Calculated properties

Within r²SCAN, beta-sodium disulfide (at 300 K) is found to have a wavenumber below which vibrational modes carry 50% of the heat current of 75 cm^-1 and a wavenumber below which vibrational modes carry 90% of the heat current of 147 cm^-1.